Calculations on SiS2 (P21/c) with r2SCAN+rVV10 shifted to the HSE06 gap yield a refractive index at 589 nm (nearly perpendicular to the ab plane) of 2.13, a refractive index at 589 nm (at 3° from a) of 2.20 and a refractive index at 589 nm (along b) of 2.24.
Calculations on Ag₂ZnGa₂ (Cmc2₁) with r²SCAN yield a permittivity at 633 nm (ε1) of -18 and a permittivity at 633 nm (ε2) of 23.
With r2SCAN with HSE06 band edges, we obtain for W on Ta's site in TlTaS3 (Pnma) (in the growth that favours it most) a formation energy with Fermi level in mid gap of 0.91 eV.
Calculations on CdZn₂Se₂S (Cmc2₁) with r2SCAN+rVV10 yield a shear modulus of 24 GPa and a Young's modulus of 65 GPa.
With GW (G0W0 from r2SCAN), we obtain for Sr₄Bi₂O (I4mm) (start: r²SCAN) a calculated band gap of 1.92 eV.
Calculations on RbLaGe(CN₂)₄ (I4̄) with HSE yield a calculated band gap of 5.04 eV.
With r²SCAN, we obtain for scandium dioxide (C2/m) (at 600 K) a lattice thermal conductivity within one 100 nm grain (a) of 9.5 W/(m K), a lattice thermal conductivity within one 100 nm grain (b) of 8.9 W/(m K) and a lattice thermal conductivity within one 100 nm grain (c) of 8.2 W/(m K).
Calculations on Pd₂HfO₅ (P2/m) with r²SCAN yield a calculated band gap of 0.00 eV.
Calculations on Sc₆As₅Te (C2/m) with r²SCAN yield an elastic constant (C46) of 16.5 GPa.
Calculations on RbCH₄ (Pnma) with r2SCAN+rVV10 yield a mean Bader charge (Rb) of 0.08 e, a mean Bader charge (C) of -0.09 e and a mean Bader charge (H) of 0.00 e.
Calculations on yttrium nickel borocarbide (I4/mmm) with r²SCAN yield a net moment of 0.00 μB/atom.
Calculations on YCoRu2Ga4 (R-3m) with r²SCAN yield a mean Bader basin volume (Y) of 15.9 Å³, a mean Bader basin volume (Co) of 11.8 Å³, a mean Bader basin volume (Ru) of 20.0 Å³ and a mean Bader basin volume (Ga) of 14.5 Å³.